Q: What does optB86b-vdW give for Ca2CuO4 (I4/mmm)?
A: The cell volume is 164.0 Å³ and the number of atoms in the cell is 14.

Q: What does r²SCAN give for CrMnKTe$_2$ (Cccm, #66)?
A: The cell volume (Z = 4) is 579.2 Å³.